Calculated properties

IrPt<sub>5</sub> in #12 was studied in r2SCAN, where its cell volume (12 atoms) equals 181.3 Å³.

SmFeSi in #129 was studied in PET-OMat-S (machine-learned potential), where its cell volume (Z = 2) equals 111.6 Å³.

Li<sub>2</sub>MnScS<sub>4</sub> in #10 was studied in r2SCAN, where its cell volume equals 136.7 Å³, its number of atoms in the cell equals 8 and its volume per atom equals 17.09 Å³.

Within r2SCAN, ScIrRuB<sub>2</sub> in #119 is found to have a cell volume of 122.1 Å³ and a number of atoms in the cell of 10.

Within rev-vdW-DF2, alpha-germanium monosulfide is found to have a cell volume of 167.4 Å³ and a number of formula units Z of 4.

Within PET-OMAD-S (machine-learned potential), Cd<sub>6</sub>STe<sub>5</sub> in #21 is found to have a cell volume (Z = 2) of 779.5 Å³.

HfZrO4 in P21/m was studied in PBEsol, where its cell volume (12 atoms) equals 131.9 Å³.

Zr2TiB6 in P6/mmm was studied in r2SCAN, where its cell volume (Z = 1) equals 87.21 Å³.

FeIr<sub>2</sub>Ni<sub>8</sub> in #12 was studied in PET-OMat-S (machine-learned potential), where its cell volume equals 255.7 Å³, its number of atoms in the cell equals 22 and its volume per atom equals 11.62 Å³.

LaZr<sub>2</sub>Ir<sub>2</sub> in #139 was studied in MS2, where its cell volume equals 224.0 Å³ and its number of atoms in the cell equals 10.

Within r2SCAN, Ni<sub>2</sub>Ga<sub>2</sub>Ge in #164 is found to have a cell volume of 68.38 Å³, a number of atoms in the cell of 5 and a volume per atom of 13.68 Å³.

NiPd3Ge3As in Pm was studied in r2SCAN, where its cell volume (Z = 1) equals 125.4 Å³.

HgIBr in Cmc21 was studied in r2SCAN+rVV10, where its cell volume (Z = 4) equals 427.9 Å³.

Mn<sub>2</sub>Ir<sub>5</sub>SiB<sub>2</sub> in #127 was studied in r2SCAN, where its cell volume (20 atoms) equals 249.6 Å³.

GaAlNSb in #160 was studied in PBE+D4, where its cell volume (hexagonal axes, 12 atoms) equals 216.5 Å³ and its volume per atom equals 18.04 Å³.

Within r2SCAN, Ca<sub>3</sub>Sr in #221 is found to have a cell volume of 186.0 Å³, a number of formula units Z of 1 and a volume per atom of 46.51 Å³.